{"compound": "ordered Mg0.5Cd0.5GeP2 (101)", "space_group": "I-4, #82", "system": "terminated by half a layer of P, with Mg beneath, from the bulk band edges", "method": "DFT (r2SCAN)", "surface electron affinity (EA) [eV]": 3.16}
{"compound": "TlSn2Br5", "space_group": "I4/mcm", "system": "(101) surface, ending in half a plane of Br over Br and Sn, from the bulk band edges", "method": "hybrid DFT (HSE06)", "surface electron affinity (EA) [eV]": 3.76}
{"compound": "Al6P5Sb (100)", "space_group": "C2, #5", "system": "d_slab = 11.8 Å", "method": "DFT (r2SCAN)", "surface electron affinity (EA) [eV]": 4.31}
{"compound": "HgNO3I", "space_group": "Pnma, #62", "system": "2D form, number of layers: 1", "method": "HSEsol", "surface electron affinity (EA) [eV]": 3.79}
{"compound": "Ag3Hg2In3Te8 (110)", "space_group": "P-4, #81", "system": "AgHg2InTe4-terminated, with Ag2In2Te4 beneath, from the bulk band edges", "method": "r2SCAN+rVV10", "surface electron affinity (EA) [eV]": 4.90}
{"compound": "InAl3N2P2", "space_group": "P3m1", "system": "(11-20) surface, 8.8 Å film", "method": "vdW-DF-cx", "surface electron affinity (EA) [eV]": 4.15}
{"compound": "ordered Cd0.5Zn0.5S (11-3)", "space_group": "Cm, #8", "system": "CdZnS2-terminated, with CdZnS2 beneath, from the bulk band edges", "method": "hybrid DFT (HSE06)", "surface electron affinity (EA) [eV]": 4.17}
{"compound": "ZrBrCl", "system": "neutral Cl monovacancy in a sheet, 36-atom simulation cell", "method": "hybrid DFT (HSE06)", "electron affinity (EA) [eV]": 3.63}